Computed values

Calculations on Al3LaN6Sc2 (P3m1, No. 156) with GGA-PBEsol yield a volume of the unit cell of 127.3 Å³ and a number of atoms in the cell of 12.
Calculations on marcasite-type iron diselenide (Pnnm, No. 58) with GGA-PBEsol yield a volume of the unit cell (6 atoms) of 95.28 Å³.
Calculations on ClIrO (P3m1, No. 156) with vdW-DF-C09 (remark: doubtful: it relaxed to a cell whose proportions differ from the given one's by over 8%) yield a volume of the unit cell (Z = 1) of 41.37 Å³.
With GGA-PBEsol, we obtain for B2 MgY a volume of the unit cell of 53.12 Å³, a number of formula units Z of 1 and a volume per atom of 26.56 Å³.